First-principles data

crystal  symmetry  method  Re εr at 633 nm wavelength  imaginary relative permittivity (2nk) at 633 nm
IrCo2Y2B6  Cmmm  r²SCAN  3.8  23